First-principles data

r2SCAN + spin-orbit coupling gives holes in Sr6Si2NF (space group Fm-3m) (remark: The undoped crystal's own electrons and holes change the coefficient by 10 μV/K or more up to 10¹⁹ per cm³ at 600 K and up to 10¹⁹ at 900 K, and the second set's often at heavier doping and lower temperature too. Those values hang on the gap, and on giving electrons and holes the same relaxation time. r2SCAN usually makes a gap too narrow. HSE06 gives these bands a gap of 0.38 eV) a 600 K Seebeck coefficient when doped to 1e+18 carriers per cubic centimeter of 118 μV K⁻¹, a 600 K Seebeck coefficient when doped to 1e+19 carriers per cubic centimeter of 244 μV K⁻¹, a 600 K Seebeck coefficient when doped to 1e+20 carriers per cubic centimeter of 114 μV K⁻¹ and a 600 K Seebeck coefficient when doped to 1e+21 carriers per cubic centimeter of 41 μV K⁻¹.
r2SCAN + spin-orbit coupling gives electrons in Y3TaO7 (space group C2221) a 600 K Seebeck coefficient when doped to 1e+18 carriers per cubic centimeter of -694 μV K⁻¹, a 600 K Seebeck coefficient when doped to 1e+19 carriers per cubic centimeter of -496 μV K⁻¹, a 600 K Seebeck coefficient when doped to 1e+20 carriers per cubic centimeter of -302 μV K⁻¹ and a 600 K Seebeck coefficient when doped to 1e+21 carriers per cubic centimeter of -125 μV K⁻¹.
r2SCAN + spin-orbit coupling predicts that free holes in c-Zr₃N₄ (remark: The undoped crystal's own electrons and holes change the coefficient by 10 μV/K or more up to 10¹⁸ per cm³ at 900 K, and the second set's often at heavier doping and lower temperature too. Those values hang on the gap, and on giving electrons and holes the same relaxation time. r2SCAN usually makes a gap too narrow. HSE06 gives these bands a gap of 1.53 eV) has a 600 K Seebeck coefficient when doped to 1e+18 carriers per cubic centimeter of 643 μV K⁻¹, a 600 K Seebeck coefficient when doped to 1e+19 carriers per cubic centimeter of 446 μV K⁻¹, a 600 K Seebeck coefficient when doped to 1e+20 carriers per cubic centimeter of 256 μV K⁻¹ and a 600 K Seebeck coefficient when doped to 1e+21 carriers per cubic centimeter of 99 μV K⁻¹.
r2SCAN + spin-orbit coupling gives mobile electrons in Zr₂N₂S (space group P6₃/mmc, hexagonal) (remark: The undoped crystal's own electrons and holes change the coefficient by 10 μV/K or more up to 10¹⁸ per cm³ at 900 K, and the second set's often at heavier doping and lower temperature too. Those values hang on the gap, and on giving electrons and holes the same relaxation time. r2SCAN usually makes a gap too narrow. HSE06 gives these bands a gap of 1.43 eV) a 600 K Seebeck coefficient when doped to 1e+18 carriers per cubic centimeter of -545 μV K⁻¹, a 600 K Seebeck coefficient when doped to 1e+19 carriers per cubic centimeter of -348 μV K⁻¹, a 600 K Seebeck coefficient when doped to 1e+20 carriers per cubic centimeter of -163 μV K⁻¹ and a 600 K Seebeck coefficient when doped to 1e+21 carriers per cubic centimeter of -49 μV K⁻¹.